Calculated properties

formula & space group & case & functional & remark & result \\
\hline
VScSi & P4/nmm & - & r2SCAN meta-GGA & - & V quadrupolar coupling magnitude 0.933 MHz; V NQR frequency ν$_{NQR}$ (highest line) 0.200 MHz; EFG tensor eigenvalue V$_{zz}$ for Si -0.48 ×10²¹ V/m²; Si quadrupolar asymmetry parameter η$_{Q}$ 0.00 \\
cubic beryllium sulfide (100)/cubic boron arsenide (100) junction, lattice match 3 & - & - & HSE06 hybrid DFT & this method missed its lab check & valence band step from the substrate to the film -1.77 eV \\
V$_{2}$Al$_{2}$BaO$_{8}$ & P$\bar{3}$ & on the lattice of BaAl2Zr2O8 & PBEsol+DMFT & - & maximum PM-phase persistent d-shell moment 0.967 μB; instantaneous d-shell moment (maximum over sites) 1.532 μB \\
Th2ZnIn & Fm-3m, cubic & - & r2SCAN meta-GGA & - & E$_{f}$ -0.20 eV/atom \\